DFT results

| Formula | Symmetry | Case | Functional | Remark | Bulk modulus K [GPa] | lab value |
|---|---|---|---|---|---|---|
| AlB<sub>2</sub>Ca<sub>2</sub>Rh<sub>5</sub> | P4/mbm, #127 | - | r2SCAN | - | 165 | - |
| Ba<sub>5</sub>Mg<sub>4</sub>Zn<sub>4</sub> | I4/m, #87 | - | r2SCAN | - | 23 | - |
| Na6CoBr8 | Fm-3m, cubic | - | r2SCAN | - | 20 | - |
| CuC<sub>10</sub>N<sub>2</sub>H<sub>8</sub>Cl<sub>4</sub> | P-1, #2 | - | r²SCAN+rVV10 | - | 13 | - |
| Ni<sub>8</sub>P<sub>2</sub>Zn | P-1, #2 | - | r2SCAN | - | 201 | - |
| Y5V2O12 | P-1 | - | r²SCAN+U | - | 159 | - |
| InRb<sub>2</sub>Te<sub>2</sub> | P2<sub>1</sub>/c, #14 | - | r²SCAN+rVV10 | - | 14 | - |
| MgBeSi2P4 | I-4 | - | r²SCAN+rVV10 | - | 90 | - |
| Mn<sub>4</sub>Nb<sub>5</sub>W | P4/mmm, #123 | - | r2SCAN | - | 231 | - |
| MoO3 | Pmc21 | - | r2SCAN | - | 32 | - |
| InAlSe2 | C2/c | - | PBEsol | - | 21 | - |
| MnNbV | Imma, #74 | - | r2SCAN | - | 163 | - |
| S<sub>3</sub>Ti<sub>2</sub> | Cc, #9 | - | r2SCAN | - | 81 | - |
| GaRhSc<sub>4</sub>Zn<sub>2</sub> | R-3m, #166 | - | r2SCAN | - | 97 | - |
| clinopyroxene GeMgO<sub>3</sub> | - | - | r²SCAN+rVV10 | - | 133 | bulk modulus = 127 GPa (high-clinoenstatite, powder, 298 K, Birch-Murnaghan fit with K' fixed at 4, high-pressure XRD) |
| Ag<sub>2</sub>BaGeS<sub>2</sub>Se<sub>2</sub> | C2, #5 | - | r²SCAN+rVV10 | - | 44 | - |
| Bi<sub>2</sub>PdPtSr | P2<sub>1</sub>/m, #11 | - | r²SCAN+rVV10 | - | 79 | - |
| NaBiTi2O6 | Pmm2 | - | PBEsol | doubtful: it relaxed to a cell whose proportions differ from the given one's by over 8% | 85 | - |
| AlCa<sub>2</sub>Cu<sub>4</sub>Ge<sub>3</sub> | P-4m2, #115 | - | r2SCAN | - | 87 | - |
| ordered Zn<sub>0.75</sub>Hg<sub>0.25</sub>S<sub>0.75</sub>Se<sub>0.25</sub> | Amm2, #38 | - | PET-OMat-S (machine-learned potential) | - | 60 | - |
| Al<sub>4</sub>Ge<sub>2</sub>LaPd | R-3m, #166 | - | r2SCAN | - | 88 | - |
| SrNiPdGe2 | I-4m2 | - | r2SCAN | - | 80 | - |
| MnCoGa | P-3m1 | - | r2SCAN | - | 129 | - |
| Cd8SeTe7 | Pmm2 | - | Stillinger-Weber (force field) | - | 44 | - |
| C<sub>2</sub>NOZr<sub>4</sub> | Cmmm, #65 | - | SevenNet-0 (machine-learned potential) | - | 228 | - |
| CrHfSeZr | Amm2, #38 | SL with (m, n) = (1, 1) | MACE-MPA-0 (machine-learned potential) | - | 103 | - |
| Ge<sub>4</sub>IrLa<sub>2</sub>Rh | Amm2, #38 | - | r2SCAN | - | 110 | - |
| Mg<sub>3</sub>ScZn<sub>8</sub> | R3m, #160 | - | r2SCAN | - | 79 | - |
| Co<sub>4</sub>FeGa | C2/m, #12 | - | r2SCAN | - | 181 | - |
| CdPtW | P4/nmm, #129 | - | r2SCAN | - | 158 | - |
| ordered Ba<sub>2.5</sub>Sr<sub>0.5</sub>As<sub>2</sub> | Immm, #71 | - | r²SCAN+rVV10 | - | 29 | - |
| CuMn<sub>3</sub>Nd<sub>4</sub>O<sub>4</sub>P<sub>3</sub>Te | P4/nmm, #129 | - | r2SCAN | - | 80 | - |